Computed values

Crystal	Symmetry	System	Theory	Cleavage energy E_cl [J/m^2]
Mo3S2Se4	Cm	2D slab, 2-layer	r2SCAN+D3(BJ)	0.48